Calculated properties

According to r2SCAN meta-GGA, L10 NiCu has a d ln M/d ln V of 2.05 and a modulus of hydrostatic compression of 192 GPa. At the r2SCAN meta-GGA level, Sr₂ZrIrO₆ (I4/m) shows a d ln M/d ln V of 0.16 and a modulus of hydrostatic compression of 177 GPa. At the r2SCAN meta-GGA level, Ti₆MnBi₂ (P6̄2m) shows a d ln M/d ln V of 3.50 and a modulus of hydrostatic compression of 94.3 GPa. According to r2SCAN+rVV10, BaIrSi (P4/nmm) has a d ln M/d ln V of -2.46 and a modulus of hydrostatic compression of 26.1 GPa. According to r2SCAN+rVV10, Tb5Br8 (C2/m) (remark: 4f moments left out) has a d ln M/d ln V of -1.67 and a modulus of hydrostatic compression of 25.2 GPa. At the r2SCAN meta-GGA level, Ti₆AgBi (Amm2) shows a d ln M/d ln V of 1.80 and a modulus of hydrostatic compression of 106 GPa. According to r2SCAN meta-GGA, VCrRuGa (F4̄3m) has a d ln M/d ln V of 1.59 and a modulus of hydrostatic compression of 187 GPa. At the r2SCAN+U level, GdNi₇O₁₂ (Im3̄) shows a d ln M/d ln V of 0.87 and a modulus of hydrostatic compression of 205 GPa.